Computed values

r²SCAN+rVV10 run on zinc-blende mercury selenide finished: cell volume = 232.0 Å³, number of atoms in the cell = 8, volume per atom = 29.00 Å³
GGA-PBEsol run on TaTiLaO6 (space group P-31c, trigonal) finished: conventional cell volume (Z = 2) = 240.2 Å³
r²SCAN run on Al7Lu8SbO24 (space group P-1, triclinic) finished: unit cell volume = 418.8 Å³, number of formula units Z = 1
r²SCAN0 run on CdSiTeO6 (space group P312, trigonal) finished: volume of the unit cell (9 atoms) = 100.6 Å³, volume per atom = 11.17 Å³
r²SCAN run on CoRuAs (space group F-43m) finished: volume of the conventional unit cell (Z = 4) = 170.4 Å³, volume per atom = 14.20 Å³
r²SCAN run on Zn3Au2Mg (space group Immm, orthorhombic) finished: cell volume V = 405.1 Å³, number of formula units Z = 4
PET-OMATPES (a learned potential that was trained on r²SCAN), at its own relaxed structure and not DFT's run on D023 zirconium trialuminide finished: volume of the conventional unit cell = 275.0 Å³, number of atoms in the cell = 16
r²SCAN run on Mg5TeSe3S (space group P3m1, trigonal) finished: unit cell volume = 630.3 Å³, number of formula units Z = 3
r²SCAN run on Ti2CdTe4 (space group Fd-3m, cubic) finished: volume of the unit cell = 1674 Å³, number of formula units Z = 8, volume per atom = 29.89 Å³
r²SCAN+rVV10 run on Ta2FeTe6 (space group P-1, triclinic) finished: unit cell volume = 511.2 Å³, number of formula units Z = 2
PET-MAD-S 1.6 (machine-learned potential) run on Ga5InN6 (space group P3m1) finished: volume of the conventional unit cell (Z = 1) = 144.5 Å³
r²SCAN run on CaSb2Te4 (space group R-3m, rhombohedral) finished: unit cell volume (hexagonal axes) = 715.3 Å³, number of formula units Z = 3